Calculated properties

With r2SCAN+rVV10, we obtain for Rb4Hf3S14 in C2/c an avg. Bader charge (Rb) of 0.84 e, an avg. Bader charge (Hf) of 2.14 e and an avg. Bader charge (S) of -0.70 e.

With r2SCAN meta-GGA, we obtain for the (111) surface of CuAu3 in Pm-3m (ending in CuAu3 over CuAu3) an isotropic surface stress f (tensile positive) of 2.9 N/m.

With r2SCAN+rVV10 with HSE06 band edges, we obtain for the Ga2AsP(001) [zincblende (100)]/MgIn2S4(100) heterojunction a ΔEv (Ga2AsP relative to MgIn2S4) of 1.98 eV and a ΔEc (Ga2AsP relative to MgIn2S4) of 1.01 eV.

With r2SCAN meta-GGA, we obtain for NbVMo in Imma a C_abs/V of a small sphere in water (400–700 nm) of 8.6 μm²/μm³ and a C_abs/V of a small sphere in water (700–1350 nm) of 2.7 μm²/μm³.

With r2SCAN meta-GGA, we obtain for corundum-type Mg4Ta2O9 (r2SCAN-D4 optimized structure) an electronic dielectric constant of 3.59.

With r2SCAN meta-GGA, we obtain for MnRh5In4 in P4/mmm an imaginary part of the interband dielectric function at 3 eV of 11 and an imaginary part of the interband dielectric function at 5 eV of 10.

Calculations on Mg on Hf's site next to interstitial H in HfZrO4 in Pc (an ordered alloy) with HSE06 hybrid DFT yield a binding energy for Fermi level in the middle of the gap (> 0 is attractive) of 0.79 eV and a binding energy for Fermi level at the conduction band minimum (> 0 is attractive) of -0.05 eV.

With rVV10, we obtain for NbSn4S6Se4 in P3m1 an electronic DOS in a window of about ±0.4 eV centered on the Fermi energy of 0.231 states/eV per atom.

With r2SCAN+rVV10, we obtain for non-crystalline Y0.5Zr0.5O1.75 (remark: a learned potential made the glass; this method failed its lab check; its conductivities tend to be low) an Allen-Feldman thermal conductivity at 600 K of 1.12 W/m·K.

With MACE-MPA-0 (machine-learned potential), we obtain for BaIrPdO6 in P312 a mean atomic volume of 15.8 Å^3/atom.

With r2SCAN meta-GGA, we obtain for Co3Ir2 in P2/c a Js of 1.22 T and a spin polarization ratio at the Fermi level of -25 %.

Calculations on Ti(0001)/Sb2S3(101) with r2SCAN+rVV10 (remark: this method failed a lab check: work of separation) yield a separation work of 3.53 J/m2.

Calculations on the 193Ir Mössbauer spectrum of Sc5IrAu4 in P4/mmm with r2SCAN meta-GGA yield an Ir Mössbauer isomer shift with respect to iridium metal of 1.37 mm/s.

Calculations on the (0 1 -1) face of La3CoCu in P-1 (nonmagnetic calculation) with r2SCAN meta-GGA yield a specific surface energy of 0.76 J/m2.

Calculations on Cs2Bi2NpS6 in C2/m with r2SCAN+rVV10 yield a conduction-band effective mass of 24.00 m₀.

Calculations on La2Pd3AgAl4 in P-4m2 with r2SCAN meta-GGA yield an energy width ΔE of the hyperbolic window of 0.00 eV and an absorptive part ε2 of the interband dielectric function averaged from 800 to 2500 nm of 37.

With r2SCAN meta-GGA, we obtain for SrCdAsH in P6_3mc (evaluated at temperature T = 300 K) an upper cut-off frequency enclosing 50% of the integrated spectral thermal conductivity κ(ω) for 100 nm grains of 59 1/cm and an upper cut-off frequency enclosing 90% of the integrated spectral thermal conductivity κ(ω) for 100 nm grains of 111 1/cm.

Calculations on Ti2CuGa3 in Cm with r2SCAN meta-GGA yield an absorptive part ε2 of the interband dielectric function averaged from 800 to 2500 nm of 34.

With r2SCAN meta-GGA, we obtain for Ca2Sc3Sn4 in P2_1/c a formation energy of -0.77 eV/atom.

With r2SCAN meta-GGA, we obtain for bcc vanadium a ρ of 6.38 g cm⁻³, a formation energy with respect to competing phases of 0 meV atom⁻¹, a cohesive energy of the solid of 4.67 eV/atom and a density of states at the Fermi level of 1.67 per eV per atom. Experimentally, V (Im-3m) has a density of 6.1 g/cm³ (bcc) and a cohesive energy of 5.33 eV per atom (sublimation energy).

Calculations on the ZrGa/AlGaAs2(001) contact with r2SCAN with HSE06 band edges (remark: this method failed its lab check) yield a Schottky barrier Φn of 0.48 eV and a Schottky barrier Φp of 1.26 eV.

With r2SCAN+rVV10, we obtain for P2Se in P21/m (at 300 K) a κph of 8.8 W/m·K, a lattice thermal conductivity κ_pure of isotopically pure material of 9.1 W/m·K, a polycrystalline lattice thermal conductivity (100 nm grain size) of 5.8 W/m·K, a thermal diffusivity α (lattice only) of 5.1 mm²/s, a constant-volume volumetric heat capacity ρc_v of 1.72 MJ/(m³ K) and a heat-capacity-weighted anharmonic linewidth-to-frequency ratio in percent of 0.87.

With HISS, we obtain for Fe2Co3Pd4 in C2/m an electronic DOS in a window of about ±0.2 eV centered on the Fermi energy of 0.292 states/eV per atom, a spin polarisation of the electronic states near the Fermi level of -42.40 % and a highest spin magnetic moment among all atomic sites of 3.451 μ_B.

Calculations on Pt5AlP in P4/mmm with r2SCAN meta-GGA yield a R at λ = 450 nm of 61 %, a R at λ = 550 nm of 61 %, a R at λ = 633 nm of 62 % and a R at λ = 650 nm of 62 %.